Calculated properties

## Nd2Te [No. 139]
r2SCAN+rVV10 results
compression modulus: 64 GPa

## Ti3Ni3PdAs4 [Pm]
r²SCAN results
electron occupation of the 3d subshell per titanium atom: 3.0
titanium 3d band centre (filled states only, Fermi level at zero): -2.38 eV
electron occupation of the 3d subshell per nickel atom: 8.9
nickel 3d band centre (filled states only, Fermi level at zero): -2.33 eV
electron occupation of the 4d subshell per palladium atom: 9.2
palladium 4d band centre (filled states only, Fermi level at zero): -3.94 eV

## F-43m CdTe(110) on P42/m PdS(101)
r2SCAN+rVV10 with HSE06 band edges results
hole barrier from CdTe into PdS: 0.227 eV
electron barrier from PdS into CdTe: 0.637 eV

## SrScO(BO3) [No. 62]
r2SCAN shifted to the HSE06 gap results
direct optical absorption onset E_onset at 1 μm⁻¹: 6.27 eV
theoretical absorption edge offset above E_g: 0.33 eV
direct optical absorption onset E_onset at 10 μm⁻¹: 6.53 eV
absorption coefficient at 589 nm from direct transitions: 0.00 per μm
limiting efficiency of a 0.5-micrometre-thick solar cell based on the direct absorption spectrum: 0.0 %

## CaCu2GaS4 [No. 121]
HSE06 results
maximum absolute local magnetic moment on Cu (atomic-sphere integration): 0.22 Bohr magnetons

## LaSb3Se6 [P21/m]
G0W0 with spin-orbit coupling results
theoretical energy gap: 1.2 eV

## L10 MnPd
PBEsol results
phonon-limited current spin polarization P, maximized over direction: 0.00 %
absolute value of the average spin polarisation of the phonon-limited current: 0.00 %
ρ_ph(300 K) along the most conductive axis: 11.54 μΩ-cm

## Cs2PtSb2 [No. 63]
PBEsol results
m_e*: 0.27 mₑ

## Na2In3Br5 [No. 12]
HSE12s results
theoretical energy gap: 2.4 eV

## TmCuZnS3 [No. 160]
r2SCAN+rVV10 results
largest principal value of the r2SCAN BTE lattice thermal conductivity tensor at room temperature: 7.07 W/m·K

## TiIrPtAu [Pmmm]
PBEsol results
volume: 15 A^3/atom

## VMoO5 [No. 8], at 300 K
r2SCAN+U results
intragrain lattice thermal conductivity along a for a grain size of 100 nm: 3.4 W/m·K
single-grain lattice thermal conductivity κ_l (b axis, 100 nm grain): 9.2 W/m·K
intragranular κ_lat along the c axis (grain size 100 nm): 3.6 W/m·K